According to hybrid DFT (HSE06), MgAs4 [P2_1/c] has an As–neighbour distance averaged over the 2 closest atoms of 2.420 Å.